{"formula": "Tc3N", "sg": "P6322", "case": "(11-21) surface", "xc": "r²SCAN", "remark": "on the second side of (11−21), next to Tc", "barrier to splitting gaseous N2 in r2SCAN [eV]": 0.31, "barrier to splitting adsorbed N2 in r2SCAN [eV]": 1.27, "transition-state energy for splitting N2 in r2SCAN [eV]": 0.31}